Simulation summary

With HSE06 hybrid DFT, we obtain for InGaAlPTe3 in Cm (remark: doubtful) a mean electron mass of 0.17 electron masses.

With r2SCAN meta-GGA, we obtain for Na2CaNbF8 in No. 119 a mean electron mass of 17.00 electron masses.

With r2SCAN meta-GGA, we obtain for Ba3Rh2O9 in R-3c a mean electron mass of 13.00 electron masses.

Calculations on SnHgZn2S4 in I-42m (-3% biaxial strain in the (001) plane, other dimensions held) with HSE06 hybrid DFT yield a mean electron mass of 0.49 electron masses.